According to MACE-MPA-0 (machine-learned potential), Ag4Cu4Ge (space group I4/mmm, #139) has a unit cell volume of 275.2 Å³ and a number of formula units Z of 2.
According to GFN1-xTB (tight binding), InGa4AlN6 (space group Cm) has a unit cell volume of 324.3 Å³ and a number of atoms in the cell of 24.
At the r²SCAN+U level, BaCuF6Li (space group P312, #149) shows a unit cell volume of 129.5 Å³ and a number of atoms in the cell of 9.
At the r2SCAN level, CdNa2O6Pt2 (space group C2/m, #12) shows a unit cell volume (22 atoms) of 279.4 Å³.
According to r2SCAN, AlNb3PtTa3 (space group R3, #146) has a unit cell volume (hexagonal axes, 24 atoms) of 415.3 Å³ and a volume per atom of 17.30 Å³.
According to HSE06, BaKO6ReTa (space group F-43m, #216) has a unit cell volume (40 atoms) of 516.4 Å³ and a volume per atom of 12.91 Å³.
According to r²SCAN-L, fcc Ru has a unit cell volume (4 atoms) of 55.30 Å³.
According to PBEsol, Al3Hf2 (space group Fdd2, #43) has a unit cell volume of 709.6 Å³ and a number of formula units Z of 8.
According to HSE06, Br2ClHRb4 (space group P2/m, #10) has a unit cell volume of 301.9 Å³ and a number of formula units Z of 1.
At the r²SCAN+rVV10 level, AlInSe4Zn (space group I-4, #82) shows a unit cell volume of 356.4 Å³ and a number of formula units Z of 2.
According to r2SCAN, Bi8O28Ta3WY4 (space group P2/m, #10) has a unit cell volume (Z = 1) of 621.3 Å³.
At the PBEsol level, AlPd8 (space group I4/mmm, #139) shows a unit cell volume of 259.8 Å³ and a number of atoms in the cell of 18.
At the PBEsol level, Fe3CoPtNi7 (space group Pmm2) shows a unit cell volume of 132.8 Å³ and a number of formula units Z of 1.
According to LDA, GaAl2N3 (space group Imm2) has a unit cell volume (12 atoms) of 128.2 Å³ and a volume per atom of 10.68 Å³.
According to r²SCAN+D3(BJ)-ATM, AuCu (space group I4_1/amd, #141) has a unit cell volume (8 atoms) of 116.2 Å³.
At the PBEsol level, PbTiSe3 (space group Amm2) shows a unit cell volume of 256.1 Å³ and a number of atoms in the cell of 10.